First-principles data

Formula & Symmetry & Method & Result \\
\hline
trigonal B$_{2}$GaPt$_{9}$Y$_{3}$ & P$\bar{3}$m1 & DFT-r2SCAN & magnitude of C$_{Q}$(B) 0.229 MHz \\
hexagonal FeGa$_{2}$Hf$_{3}$Ta$_{3}$ & P$\bar{6}$2m & DFT-r2SCAN & magnitude of C$_{Q}$(Ta) 766 MHz; highest pure quadrupole resonance frequency of tantalum 154 MHz; main component V$_{zz}$ of the EFG tensor at Fe 8.71 ×10²¹ V/m²; Fe quadrupolar asymmetry parameter η$_{Q}$ 0.00; main component V$_{zz}$ of the EFG tensor at Ga 9.17 ×10²¹ V/m²; Ga quadrupolar asymmetry parameter η$_{Q}$ 0.01 \\
orthorhombic GePdY$_{2}$ & Amm2 & DFT-r2SCAN & magnitude of C$_{Q}$(Ge) 7.12 MHz; highest pure quadrupole resonance frequency of germanium 1.09 MHz \\
ZrVB2 & Amm2 & DFT-r2SCAN & magnitude of C$_{Q}$(V) 1.26 MHz; highest pure quadrupole resonance frequency of vanadium 0.262 MHz \\
MoRuRhIr & Pmmm & DFT-r2SCAN & magnitude of C$_{Q}$(Ru) 24.5 MHz; highest pure quadrupole resonance frequency of ruthenium 6.85 MHz; main component V$_{zz}$ of the EFG tensor at Rh -1.09 ×10²¹ V/m² \\
orthorhombic Mg$_{14}$O$_{16}$SrV & Pmmm & r2SCAN+U & magnitude of C$_{Q}$(V) 9.16 MHz; highest pure quadrupole resonance frequency of vanadium 1.96 MHz \\
orthorhombic BaCe$_{2}$P$_{4}$Zn & Cmcm & r2SCAN+rVV10 & magnitude of C$_{Q}$(Zn) 4.91 MHz; highest pure quadrupole resonance frequency of zinc 1.45 MHz \\
Th3As2N2 & C2/m & DFT-r2SCAN & magnitude of C$_{Q}$(N) 0.346 MHz; highest pure quadrupole resonance frequency of nitrogen 0.326 MHz \\